When Mg2MnN3 in P-1 (under uniaxial strain of -3% in the [001] direction) is calculated with PBEsol+DMFT, the max. long-lived d moment (PM state) is 0.825 μ_B, the largest unscreened (instantaneous) d-shell local moment is 1.950 μ_B and the quasiparticle mass enhancement 1/Z is 2.288.